Simulation summary

interface between ZrTe₃ and Ge(001)
functional: DFT (r2SCAN)
interfacial energy: 0.57 J/m2